AgTeS (space group P1, No. 1) / PBEsol (remark: doubtful: the cell and its end members may not have kept one structure) / mixing energy relative to AgS2 and AgTe2 in the Cc structure: 53.91 meV per atom
PbKAsCl6 (space group P312, No. 149) / r2SCAN + spin-orbit coupling / r²SCAN energy gap with spin-orbit interaction: 3.12 eV
CuPd2Ba6 (space group C2/m, No. 12) / r2SCAN+rVV10 / net spin moment: 0.07 Bohr magnetons per atom
C24H32CdN4O14S2 (space group P-1, No. 2) / r2SCAN+rVV10 shifted to the HSE06 gap / photon energy at which the direct absorption coefficient reaches 1 μm⁻¹: 4.08 eV / computed absorption threshold measured from the band-gap energy: 0.18 eV / photon energy at which the direct absorption coefficient reaches 10 μm⁻¹: 4.22 eV / 589 nm absorption coefficient due to k-conserving transitions: 0.00 per μm / theoretical maximum power conversion efficiency of a 0.5 μm thick solar cell from direct absorption: 0.0 %
Sn4Co4CaGe2 (space group I-42m, No. 121) / r2SCAN / magnon band width: 46 meV
melt-quenched amorphous SiO0.545N0.97 / r2SCAN+rVV10 (remark: a learned potential made the glass) / density ρ: 2.898 g cm⁻³ / Young's modulus: 199 GPa / mean coordination of the cations: 4.04 / average bond length d_avg: 1.711 Å / ΔE_form: -1.64 eV per atom
Co3NiAs4 (space group Pm) / r2SCAN / elastic tensor component C11: 264 GPa / elastic tensor component C12: 114 GPa / elastic tensor component C13: 113 GPa / elastic tensor component C22: 251 GPa / elastic tensor component C23: 91.6 GPa / elastic tensor component C33: 218 GPa
PtSe4 (space group P2_1/c, No. 14) / HSE06 + spin-orbit coupling / electrical conductivity per relaxation time σ/τ of the undoped material in its most conductive direction at 300 K: 12 ×10¹⁸ per Ω m s / electrical conductivity per relaxation time σ/τ of the undoped material in its most conductive direction at 600 K: 17 ×10¹⁸ per Ω m s / electrical conductivity per relaxation time σ/τ of the undoped material in its most conductive direction at 900 K: 23 ×10¹⁸ per Ω m s / second-largest eigenvalue of the σ/τ tensor at zero doping and 300 K: 10 ×10¹⁸ per Ω m s / second-largest eigenvalue of the σ/τ tensor at zero doping and 600 K: 14 ×10¹⁸ per Ω m s / second-largest eigenvalue of the σ/τ tensor at zero doping and 900 K: 20 ×10¹⁸ per Ω m s
La2CuAl7 (space group P4mm), (001) surface, ending in La over Al, 2 Al and Cu and, on the other side, ending in Al over 2 Al / r2SCAN / averaged surface energy E_surf: 1.30 J/m^2 / mean direction-averaged surface stress (tensile positive): 0.7 N/m
Cu3La3Sb4 (space group I-43d, No. 220), vacancy on the La sublattice (VLa), defect formation energy minimized over growth conditions / r2SCAN with HSE06 band edges / charge-state 0 formation energy (EF at the VB maximum): 2.72 eV / charge-state -1 formation energy (EF at the VB maximum): 2.77 eV / charge-state -2 formation energy (EF at the VB maximum): 2.93 eV / charge-state -3 formation energy (EF at the VB maximum): 3.17 eV
LiCl2 (space group P-1, No. 2) / r2SCAN+rVV10 / E(VB) − E(VB−1): 0.15 eV
CoTeI (space group C2/m, No. 12), 2D sheet, 3L / LDA+U / cleaving energy: 0.15 J/m^2